First-principles data

| crystal | symmetry | method | remark | result |
|---|---|---|---|---|
| MoSiC2 | P3m1 | PET-OMat-S (machine-learned potential) | - | conventional cell volume (Z = 1) 46.45 Å³ |
| Os2B3 | P63/mmc | LAK | - | conventional cell volume 97.08 Å³; number of formula units Z 2 |
| Ca2 N3 Ta1 | Cc, monoclinic | GGA-PBE | - | conventional cell volume 334.6 Å³; number of formula units Z 4 |
| Cd1 Hg4 S1 Se3 Te1 | C222_1, orthorhombic | Stillinger-Weber (force field) | - | conventional cell volume 1137 Å³; number of formula units Z 4; volume per atom 28.43 Å³ |
| InGa3NSb3 | P3m1 | GGA-PBEsol | - | conventional cell volume (Z = 1) 203.7 Å³ |
| Bi2 O5 Sn1 | Cmc2_1, orthorhombic | r²SCAN | - | conventional cell volume 508.2 Å³; number of formula units Z 4 |
| Co1 Fe1 Mn1 Ni5 | Pmmm, orthorhombic | r²SCAN | - | conventional cell volume 88.00 Å³; number of atoms in the cell 8 |
| B2 Ir3 U1 | P6/mmm, hexagonal | OFR2 | - | conventional cell volume 80.42 Å³; number of atoms in the cell 6 |
| N4 Nb1 Ti2 V1 | C2/m, monoclinic | r²SCAN | - | conventional cell volume 154.6 Å³; number of formula units Z 2 |
| Cu3 Sr2 | Cmcm, orthorhombic | r²SCAN | - | conventional cell volume (Z = 4) 493.8 Å³ |
| LaP2 | Fm-3m | r²SCAN-L | - | conventional cell volume 318.9 Å³; number of formula units Z 4 |
| C1 N3 V2 Zr2 | Cmmm, orthorhombic | GGA-PBEsol | - | conventional cell volume 168.4 Å³; number of formula units Z 2 |
| Ag5SbS4 | Cmc21 | MS2 | it relaxed far from the starting structure | conventional cell volume (40 atoms) 812.0 Å³; volume per atom 20.30 Å³ |
| Cu2 Ta1 | Immm, orthorhombic | GGA-PBEsol | - | conventional cell volume 80.98 Å³; number of formula units Z 2; volume per atom 13.50 Å³ |
| Ta2MoOs | Fm-3m | r²SCAN | - | conventional cell volume (Z = 4) 259.4 Å³; volume per atom 16.21 Å³ |
| K5 Na1 Se3 | P-62m, hexagonal | PET-MAD-S 1.6 (machine-learned potential) | - | conventional cell volume (9 atoms) 319.4 Å³; volume per atom 35.48 Å³ |
| As1 In2 Sb1 | P-4m2, tetragonal | GGA-PBE | - | conventional cell volume 131.1 Å³; number of formula units Z 1; volume per atom 32.78 Å³ |
| Ca3 In2 Mg3 | P-62m, hexagonal | GGA-PBEsol | - | conventional cell volume 227.8 Å³; number of formula units Z 1 |
| Ag2 Li1 | P-3m1, trigonal | r²SCAN+rVV10 | - | conventional cell volume 48.69 Å³; number of formula units Z 1; volume per atom 16.23 Å³ |
| Ca1 O6 Sr1 Ti2 | I-42m, tetragonal | MACE-MPA-0 (machine-learned potential) | - | conventional cell volume 237.7 Å³; number of formula units Z 2 |
| NiIn4 | I4/mmm | PET-OMat-S (machine-learned potential) | - | conventional cell volume (Z = 2) 228.5 Å³ |
| Ge6 Ru7 Zr4 | Im-3m, cubic | r²SCAN | - | conventional cell volume 538.9 Å³; number of atoms in the cell 34; volume per atom 15.85 Å³ |
| B2 N1 P1 | P-6m2, hexagonal | rev-vdW-DF2 | - | conventional cell volume (4 atoms) 48.74 Å³; volume per atom 12.18 Å³ |
| Ni3 P2 Si1 W3 | P-62m, hexagonal | r²SCAN | - | conventional cell volume 110.4 Å³; number of atoms in the cell 9; volume per atom 12.27 Å³ |
| zinc blende AgI | - | GGA-PBEsol | - | conventional cell volume (Z = 4) 268.1 Å³; volume per atom 33.51 Å³ |
| Au2 Rh1 Ru1 | I-4m2, tetragonal | HSE | - | conventional cell volume 122.3 Å³; number of formula units Z 2; volume per atom 15.28 Å³ |
| Mo1 W5 | Cmmm, orthorhombic | GGA-PBE | - | conventional cell volume 193.0 Å³; number of atoms in the cell 12 |
| Mg2 S1 Se1 | P4/mmm, tetragonal | GGA-PBE | - | conventional cell volume 79.50 Å³; number of formula units Z 1 |
| Ag1 Au3 | I4/mmm, tetragonal | vdW-DF3-opt2 | - | conventional cell volume 138.4 Å³; number of atoms in the cell 8 |
| Ag1 Hf2 Pd3 | P4mm, tetragonal | rev-vdW-DF2 | - | conventional cell volume 103.7 Å³; number of formula units Z 1 |
| Ir3 Zn5 | Cmmm, orthorhombic | r²SCAN | - | conventional cell volume 218.6 Å³; number of formula units Z 2 |
| Ag1 Li1 O6 Ta2 | R32, rhombohedral | GGA-PBE | - | conventional cell volume (hexagonal axes, 30 atoms) 354.2 Å³; volume per atom 11.81 Å³ |